Calculated properties

1. Mg<sub>2</sub>VO<sub>3</sub> (space group I4/mmm, #139): r²SCAN unit cell volume 114.1 Å³, number of atoms in the cell 12
2. Ba<sub>4</sub>LiCu<sub>2</sub>AgAs<sub>4</sub> (space group Cm, #8): r²SCAN unit cell volume (Z = 2) 736.6 Å³, volume per atom 30.69 Å³
3. Mn2Si(P2O7)2 (space group C2/c): r2SCAN+U unit cell volume (84 atoms) 1050 Å³
4. ScFe<sub>2</sub>CoC (space group P4/mmm, #123): SevenNet-l3i5 (machine-learned potential) unit cell volume (Z = 1) 56.88 Å³